DFT results

| compound | space group | system | theory | remark | result |
|---|---|---|---|---|---|
| In₄GaAs₅(11-20) surface | R3m | - | r²SCAN+rVV10 | - | VBM depth below vacuum 5.13 eV |
| HfIr2Pt | P4/mmm | - | r²SCAN | - | reflectance at 450 nm 51 %; reflectance at 550 nm 44 %; reflectance at 633 nm 50 %; reflectance at 650 nm 52 % |
| BaMg₂Sn | P4/nmm | - | r²SCAN | - | volumetric mass density 4.12 g/cm^3; energy relative to competing phases 12 meV atom⁻¹; cohesive energy E_c 2.69 eV/atom; DOS at the Fermi level 0.15 per eV per atom |
| Ni₂ZnIn | Fm-3m | - | r²SCAN | - | unscreened free-carrier plasma energy ħω_p 6.90 eV; lowest plasmon energy ħω_pl 13.04 eV; −Re(ε)/Im(ε) at a wavelength of 633 nm 0.49; solar absorptance at zero transmittance 39 %; daylight transmission at 10 nm thickness 48 %; absorptive part ε_2 of the interband dielectric function averaged from 800 to 2500 nm 7.5 |
| Ca₂AgSbO₆ | P2₁/m | - | r²SCAN | - | high-frequency dielectric constant 6.42; phonon contribution to the static permittivity 8.30; optical index n 2.53; linear birefringence 0.875; sub-gap reflectivity R 0.188; high-frequency polarizability α_∞ 19.6 Å³ per formula unit |
| CdHCl | P2₁/c | - | r²SCAN | - | shortest H–H distance 0.74 angstrom; closest Cd–Cl contact distance 2.65 angstrom |
| CsAlW₂O₈ | P-3m1 | - | HSE06 | - | computed E_g (direct) 6.30 eV; computed band gap with SOC 6.28 eV; computed smallest direct gap including spin–orbit coupling (SOC) 6.28 eV |
| C₂₁H₁₈O₇ | P1 | - | HSE06 | - | computed bandgap 2.50 eV |
| K₉BiP₄S₁₆ | P2₁2₁2 | - | r²SCAN+rVV10 | - | formation energy from the elements -1.05 eV/atom |
| Mn₁₅O₂₀Br₆ | Fm-3m | - | r²SCAN+U | - | m_e* (DOS) 6.0 m_0; conduction-band effective DOS at 300 K 3.7e+20 per cm³; ΔE to next CB (same spin) 0.00 eV; hole mass 1.2 m_0; m_h* (DOS) 1.9 m_0; effective DOS N_v (T = 300 K) 6.3e+19 per cm³ |
| KCN | Pmmn | - | r²SCAN0 | in the model cell's axes, which needn't be the real crystal's | elastic stiffness constant C11 28.1 GPa; elastic stiffness constant C12 3.9 GPa; elastic stiffness constant C13 20.2 GPa; elastic stiffness constant C33 40.1 GPa; elastic stiffness constant C44 3.1 GPa; elastic stiffness constant C66 4.8 GPa |
| TiCoPd₂ | P4/mmm | double counting: fixed, bands: r2scan, kelvin: 600 | r²SCAN+DMFT at 600 K with a fixed double counting | - | spectral weight on magnetic ions normalised to the total at the poorer edge of the DMFT energy gap, assigned 0 if there is no gap or a broad band sets it 0.00 % |